Simulation summary

[HSE06] hexagonal Ga3CuPt2Mg3 in P-62m, No. 189: unit cell volume = 148.5 Å³, number of atoms in the cell = 9
[PBEsol] tetragonal Na4H3F in P4/mmm, No. 123: cell volume V = 106.5 Å³, number of atoms in the cell = 8
[SevenNet-l3i5 (machine-learned potential)] SrY2F8 in P4/mmm: unit-cell volume = 175.7 Å³, number of formula units Z = 1, volume per atom = 15.98 Å³
[PBEsol] monoclinic WN in C2/m, No. 12: cell volume V (8 atoms) = 85.48 Å³, volume per atom = 10.68 Å³
[PET-OMat-S (machine-learned potential)] Pb2C in I-4m2: volume of the conventional unit cell (12 atoms) = 308.3 Å³
[r2SCAN+rVV10] tetragonal RuOCl3 in P42/mnm, No. 136: unit cell volume (Z = 4) = 405.0 Å³
[MACE-MPA-0 (machine-learned potential)] ZrGe in Pnma: unit cell volume = 151.3 Å³, number of atoms in the cell = 8
[r2SCANh] triclinic ordered Zr0.75Ti0.25O2 in P1, No. 1: unit cell volume (12 atoms) = 136.3 Å³
[PET-OMat-S (machine-learned potential)] hexagonal AlAuHf in P63/mmc, No. 194: cell volume = 108.5 Å³, number of atoms in the cell = 6, volume per atom = 18.08 Å³
[PBEsol] orthorhombic AgNi4 in Immm, No. 71 (remark: doubtful: it relaxed to a cell whose proportions differ from the given one's by over 8%): volume of the unit cell (10 atoms) = 116.8 Å³
[EAM (force field)] monoclinic Cu9PtAg2Ni3 in Cm, No. 8: cell volume = 381.2 Å³, number of formula units Z = 2
[LDA] cubic Laves phase Pt2Ca: volume of the conventional unit cell = 428.0 Å³, number of formula units Z = 8, volume per atom = 17.83 Å³
[r2SCAN] rhombohedral AlNi2Ca in R-3m, No. 166: cell volume (hexagonal axes, Z = 3) = 216.9 Å³
[vdW-DF-C09] cubic MgO2: volume of the unit cell = 115.2 Å³, number of formula units Z = 4, volume per atom = 9.603 Å³
[r2SCAN] BaCo(CO3)2 in R-3: unit cell volume (hexagonal axes) = 369.9 Å³, number of atoms in the cell = 30
[PBEsol] CuGaSSe in I212121: volume of the unit cell = 316.9 Å³, number of atoms in the cell = 16
[r2SCAN+rVV10] triclinic CsH2ICl8 in P-1, No. 2: cell volume V = 311.3 Å³, number of formula units Z = 1
[PBEsol] tetragonal Al3Ni in I4/mmm, No. 139: volume of the conventional unit cell = 111.2 Å³, number of formula units Z = 2
[r2SCAN+SOC] ZrV2C2 in R-3m: volume of the unit cell (hexagonal axes) = 177.2 Å³, number of atoms in the cell = 15, volume per atom = 11.81 Å³
[r2SCAN+rVV10] tetragonal TaCsN2 in I-42d, No. 122: cell volume V = 334.7 Å³, number of atoms in the cell = 16
[PET-OMat-S (machine-learned potential)] trigonal PbFeTeO6 in P312, No. 149 (remark: doubtful: it relaxed to a cell whose proportions differ from the given one's by over 8%): volume of the conventional unit cell = 122.1 Å³, number of formula units Z = 1
[LDA] ZnTe: unit cell volume (Z = 4) = 218.7 Å³, volume per atom = 27.34 Å³
[r2SCAN] MgZnLa2In2 in Cmme: unit cell volume = 667.5 Å³, number of atoms in the cell = 24
[r2SCAN] orthorhombic TiPaN3 in Pnma, No. 62: volume of the conventional unit cell (Z = 4) = 235.8 Å³, volume per atom = 11.79 Å³